{"compound": "BaVS2H", "space_group": "P4/mmm", "method": "DFT-r2SCAN", "unit cell volume (5 atoms) [Å³]": 95.41}
{"compound": "Cr3IrN", "space_group": "Pm-3m", "method": "PET-OMat-S (machine-learned potential)", "unit cell volume [Å³]": 55.55, "number of formula units Z": 1}
{"compound": "chalcopyrite copper indium selenide", "method": "DFT-PBEsol", "unit cell volume [Å³]": 385.1, "number of atoms in the cell": 16}
{"compound": "rock-salt ZrC", "space_group": "Fm-3m", "method": "SevenNet-l3i5 (machine-learned potential)", "unit cell volume [Å³]": 105.4, "number of formula units Z": 4}
{"compound": "BeCdSn2As4", "space_group": "I-42m", "method": "r²SCAN+rVV10", "unit cell volume (Z = 2) [Å³]": 395.2}
{"compound": "AlB4N2P3", "space_group": "R3m", "method": "r²SCAN+rVV10", "unit cell volume (hexagonal axes) [Å³]": 318.9, "number of atoms in the cell": 30}
{"compound": "Pb4SSeTe2", "space_group": "R-3m", "method": "DFT-PBEsol", "unit cell volume (hexagonal axes, 24 atoms) [Å³]": 721.1}
{"compound": "ScZrZn2", "space_group": "Cmcm", "method": "DFT-r2SCAN", "unit cell volume (Z = 4) [Å³]": 294.4}
{"compound": "FeMg6Ge2", "space_group": "P-62m", "method": "MACE-MPA-0 (machine-learned potential)", "unit cell volume (Z = 1) [Å³]": 169.7, "volume per atom [Å³]": 18.86}
{"compound": "RhNiAl2", "space_group": "P4/mmm", "method": "DFT-r2SCAN", "unit cell volume [Å³]": 50.03, "number of atoms in the cell": 4}
{"compound": "TaRu2Cu", "space_group": "I-4m2", "method": "DFT-PBEsol", "unit cell volume (Z = 2) [Å³]": 111.1}
{"compound": "Sc3CAs", "space_group": "Cmcm", "method": "PET-OMat-S (machine-learned potential)", "unit cell volume [Å³]": 348.2, "number of atoms in the cell": 20}
{"compound": "Li3AlHfO5", "space_group": "Cm", "method": "DFT-r2SCAN", "unit cell volume (20 atoms) [Å³]": 183.0}
{"compound": "In2Pb", "space_group": "Fm-3m", "method": "vdW-DF-cx", "unit cell volume (12 atoms) [Å³]": 393.0, "volume per atom [Å³]": 32.75}
{"compound": "W2TaNbC4", "space_group": "Pmmm", "method": "BEEF-vdW", "unit cell volume (8 atoms) [Å³]": 86.90}
{"compound": "InAl3Sb4", "space_group": "R3m", "method": "DFT (LDA)", "unit cell volume (hexagonal axes) [Å³]": 711.9, "number of atoms in the cell": 24, "volume per atom [Å³]": 29.66}
{"compound": "magnesium titanium trioxide (MgTiO3)", "space_group": "P21/c", "method": "DFT-r2SCAN", "unit cell volume (Z = 4) [Å³]": 198.6}
{"compound": "Sc2NiZn", "space_group": "P4/mmm", "method": "AM05", "unit cell volume [Å³]": 66.71, "number of formula units Z": 1}
{"compound": "cubic Laves phase LaPt2", "method": "DFT-PBE", "unit cell volume (24 atoms) [Å³]": 486.2, "volume per atom [Å³]": 20.26}
{"compound": "Au4OS", "space_group": "P-43m", "method": "PBEsol+D3(BJ)", "unit cell volume [Å³]": 117.5, "number of atoms in the cell": 6}
{"compound": "Hg2Cd3Te5", "space_group": "R3m", "method": "PET-OMAD-S (machine-learned potential)", "unit cell volume (hexagonal axes) [Å³]": 1032, "number of formula units Z": 3}
{"compound": "Ru2VGe", "space_group": "Fm-3m", "method": "DFT-r2SCAN", "unit cell volume (Z = 4) [Å³]": 214.1}
{"compound": "Sc5Te3", "space_group": "P63/mcm", "method": "DFT-r2SCAN", "unit cell volume [Å³]": 363.8, "number of atoms in the cell": 16}
{"compound": "alpha-BaZn2As2", "space_group": "Pnma", "method": "DFT-r2SCAN", "unit cell volume (20 atoms) [Å³]": 463.4}
{"compound": "SnGeN2", "space_group": "I-42d", "method": "DFT-PBE", "unit cell volume [Å³]": 242.0, "number of atoms in the cell": 16}
{"compound": "Bi2Se4Cl7", "space_group": "P-1", "method": "r²SCAN+rVV10", "unit cell volume [Å³]": 1468, "number of atoms in the cell": 52}
{"compound": "Sc2Mg2N", "space_group": "P-3m1", "method": "DFT-r2SCAN", "unit cell volume (Z = 1) [Å³]": 93.70}
{"compound": "InGa4N2Sb3", "space_group": "R3m", "method": "DFT-PBEsol", "unit cell volume (hexagonal axes, 30 atoms) [Å³]": 662.1, "volume per atom [Å³]": 22.07}
{"compound": "CrFe4Ni", "space_group": "F-43m", "method": "HSEsol", "unit cell volume [Å³]": 310.8, "number of atoms in the cell": 24}
{"compound": "CdHgZnS3", "space_group": "P21", "method": "r²SCAN+D3(BJ)", "unit cell volume (12 atoms) [Å³]": 276.9, "volume per atom [Å³]": 23.08}
{"compound": "InGaP2", "space_group": "P3m1", "method": "PET-OMAD-S (machine-learned potential)", "unit cell volume [Å³]": 91.00, "number of formula units Z": 1}
{"compound": "Ce3As2S", "space_group": "Immm", "method": "DFT-r2SCAN", "unit cell volume (Z = 2) [Å³]": 325.9}